Al4V (I4/m) | BLYP | theoretical E_gap: 0.00 eV
zinc metagermanate ilmenite, +3% biaxial strain parallel to (11-20) | RS-DDH | theoretical E_gap: 4.78 eV
MgNpCl6 (R-3) | HSE | theoretical E_gap: 3.36 eV
Mg2PtSrSi (I4mm) | rMS-RPBEl | theoretical E_gap: 0.00 eV
HfNi2B2 (I4/mmm), (100) surface, 10.2 Å film | HSEsol | theoretical E_gap: 0.00 eV
C11H12O6 (P-1) | r²SCAN+rVV10 | theoretical E_gap: 3.26 eV
RhFeCa2O6 (P21/c) | r²SCAN+U | theoretical E_gap: 0.00 eV
SnCd2As4 (Pnma) | HSE | theoretical E_gap: 0.72 eV
Ti2PbO6 (Pbcn) | DD-r²SCANH with spin-orbit coupling | theoretical E_gap: 3.50 eV
Zn4MoN4 (I-4) | r²SCAN | theoretical E_gap: 1.65 eV
ZnS (P3m1), at 4 GPa | r²SCAN0 | theoretical E_gap: 4.54 eV [measured: ZnS (sphalerite, F-43m) at ambient pressure: band gap = 3.54 eV (298 K)]
C23H32O6 (P1) | HSE | theoretical E_gap: 4.77 eV